* NiRhSn4 (space group P4/mmm): r2SCAN shear modulus 38 GPa, Young's modulus 102 GPa
* Tl3NpSe4 (space group C2/c): r2SCAN+rVV10 electrons per atom (filled shells, Tl 6s) 1.8, band centre from the valence band top (filled shells, Tl 6s) -4.75 eV, electrons per atom (filled shells, Tl 6p) 1.1, electrons per atom (filled shells, Np 6d) 2.2, electrons per atom (filled shells, Np 5f) 3.9, band centre from the valence band top (filled shells, Np 5f) -1.30 eV
* C18H16FeNO3Re (space group P-1): r2SCAN+rVV10 energy above hull 268 meV/atom, cohesive energy 5.14 eV/atom, density 2.22 g/cm³, formation energy with spin-orbit coupling -0.081 eV/atom
* KAuIn3 (space group I4mm): r2SCAN mean Bader charge (K) 0.76 e, mean Bader charge (Au) -1.01 e, mean Bader charge (In) 0.08 e